Compound & Space group & Case & Method & Surface formation energy [J m⁻²] \\
\hline
(100) Mn4Fe3Al surface & Pmmm & - & r2SCAN & 1.92 \\
(100) NaFe2GeN surface & Cmcm & - & r2SCAN & 1.16 \\
(100) La2SnS5 surface & Pbam & top layer S, then S and La & r2SCAN & 0.45 \\
(100) Cs2CuMnCl6 surface & I4/mmm & 3.6 Å thick & PBEsol & 0.16 \\
(100) BaPbO2 surface & P21/c & - & r2SCAN & 0.10 \\
(010) Cd3HgS3Se surface & Cm & 4.2 Å thick & HSE06 & 0.24 \\
Sr6CaSn(BO3)6 & R-3 & (31-42) surface, ending in Sr (out of Sr3B3O5) over O, half a plane of O, half a plane of O, Sr2B3O5 (out of Sr3B3O5) and O & r2SCAN & 1.11 \\
(100) LaAgNb2O7 surface & P4/mmm & - & r2SCAN & 0.77 \\